Simulation summary

orthorhombic lead zirconate (001) (distorted by relaxation)/cubic nickel monoaluminide (110) interface by r²SCAN+rVV10 (remark: it rests on a soft mode; this method missed its lab check) → static permittivity of the film along the normal 91.4
trigonal magnesium hydroxide (0001)/cubic palladium(111) interface by r²SCAN+rVV10 (remark: this method missed its lab check) → static permittivity of the film along the normal 4.20
P42/mnm MgF2(101) on P63/mmc Ru(0001) by r²SCAN+rVV10 (remark: this method missed its lab check) → static permittivity of the film along the normal 4.80
monoclinic HZO(001)/cubic zirconium nitride (100) interface by r²SCAN+rVV10 (remark: carriers leaked into the film; this method missed its lab check) → static permittivity of the film along the normal 19.9
Fm-3m ZrO2(111), distorted by relaxation, on P-6m2 WN(0001) by r²SCAN+rVV10 (remark: it rests on a soft mode; this method missed its lab check) → static permittivity of the film along the normal 36.0
orthorhombic yttrium scandate (100)/tetragonal ruthenium dioxide (100) interface by r²SCAN+rVV10 (remark: this method missed its lab check) → static permittivity of the film along the normal 20.2